## zinc tungstate (ZnWO4) (P2/c)
evGW0 from r2SCAN results
smallest direct gap from eigenvalue self-consistent GW0: 4.89 eV